crystal	symmetry	theory	remark	net moment [μB per formula unit]
TiCrFe2Ir2Al2	P-4m2	WC	not the ground state	2.03